According to SevenNet-0 (machine-learned potential), CoCu [#166] has a unit cell volume (hexagonal axes, 6 atoms) of 68.55 Å³.
At the r2SCAN+rVV10 level, C₁₂H₁₆Cl₂N₄O₅ [#2] shows a unit cell volume (Z = 2) of 742.6 Å³.
According to PET-MAD-S 1.6 (machine-learned potential), ScRh3B [Pm-3m] has a unit cell volume (5 atoms) of 68.69 Å³ and a volume per atom of 13.74 Å³.
According to DFT-PBE, Al₉Er₂Fe₃ [#63] has a unit cell volume of 890.4 Å³, a number of formula units Z of 4 and a volume per atom of 15.90 Å³.